With r2SCAN, we obtain for Ca1 Ga1 P1 Si1 Zn1 (P3m1) an energy above competing phases of 70 meV/atom. With r2SCAN+D4, we obtain for As1 Au1 Te1 (Pca2₁) an energy above competing phases of 25 meV/atom. With r2SCAN+rVV10, we obtain for H1 Mn1 O4 Sn1 (Cc) an energy above competing phases of 40 meV/atom. Calculations on Mg2MnPBr3 (P3m1) with r2SCAN+rVV10 yield an energy above competing phases of 20 meV/atom. With r2SCAN, we obtain for Sc3ZnO (Pm-3m) an energy above competing phases of -53 meV/atom and a states at Fermi level of 0.42 per eV per atom. Calculations on thorium telluride (ThTe₂) (Pnma) with r2SCAN+rVV10 yield an energy above competing phases of -44 meV/atom. Calculations on B1 F4 Na1 (I4₁/a) with r2SCAN yield an energy above competing phases of 17 meV/atom. With r2SCAN+rVV10, we obtain for sodium copper oxide (NaCuO₂) (Cmcm) an energy above competing phases of 21 meV/atom. Calculations on TiCl2F (P42/mmc) with r2SCAN+rVV10 yield an energy above competing phases of 39 meV/atom. Calculations on tin bromide (SnBr₂) (Pnnm) with r2SCAN+rVV10 yield an energy above competing phases of 55 meV/atom. Calculations on O6 Te1 V2 (C2/c) with r2SCAN+rVV10 yield an energy above competing phases of 48 meV/atom. Calculations on cobalt manganese iron oxide (CoMnFe₂O₆) (R3) with r2SCAN+U yield an energy above competing phases of 16 meV/atom. Calculations on CaGaCl3 (R-3) with vdW-DF3-opt2 yield an energy above competing phases of 34 meV/atom. Calculations on beryllium manganese nitride (BeMn₂N₂) (I4/mmm) with r2SCAN yield an energy above competing phases of 240 meV/atom. Calculations on LiNiVF7 (C2) with r2SCAN+U yield an energy above competing phases of 20 meV/atom. With r2SCAN, we obtain for NaB2CN (Pmma) an energy above competing phases of 30 meV/atom. Calculations on barium nickel oxide (BaNiO₂) (Ima2) with r2SCAN+U yield an energy above competing phases of 180 meV/atom. Calculations on C1 O4 Rb1 Tl1 (Pm) with r2SCAN yield an energy above competing phases of 36 meV/atom. With r2SCAN+U, we obtain for B7 Be1 Mn8 O32 Pb8 (P1) an energy above competing phases of 13 meV/atom. Calculations on mercury uranium oxide (Hg₂UO₄) (R3̄m) with r2SCAN+rVV10 yield an energy above competing phases of 8 meV/atom. Calculations on ZrNbSi (I4/mmm) with r2SCAN yield an energy above competing phases of 8 meV/atom and a states at Fermi level of 0.45 per eV per atom. Calculations on Cl1 F2 Li1 (C2/m) with r2SCAN+rVV10 yield an energy above competing phases of 94 meV/atom. Calculations on cadmium antimonide (Cd₁₃Sb₁₀) (P1̄) with r2SCAN+rVV10 yield an energy above competing phases of 12 meV/atom. With r2SCAN, we obtain for ScMg₅Cu₃ intermetallic (C222) an energy above competing phases of 23 meV/atom, a cohesive energy of 2.80 eV/atom and a states at Fermi level of 0.41 per eV per atom.